- C11H8CdClN3S (P-1): r2SCAN+rVV10 elastic modulus c11 16.1 GPa, elastic modulus c12 13.6 GPa, elastic modulus c13 7.7 GPa, elastic modulus c22 39.6 GPa, elastic modulus c23 13.6 GPa, elastic modulus c33 42.9 GPa
- CuPd3Si4Y2 (P-4m2): r2SCAN G-modulus 50.2 GPa, E 134 GPa, ν 0.34, ρ 6.65 g/cm³, bulk modulus of elasticity 138 GPa, universal anisotropic index 0.29
- CGe7 (Imm2), neutral Cu in an interstitial position, 32-atom supercell, C-rich conditions: r2SCAN energy of formation 1.1 eV
- CaGeSi (R-3m): HSE06 calculated E_gap 0.0 eV